compound  space group  theory  effective electron mass at 10° to the a* axis [m_0]  me* at 7° from b [m_0]
C15H20O3  P-1  r²SCAN+rVV10  4.7  18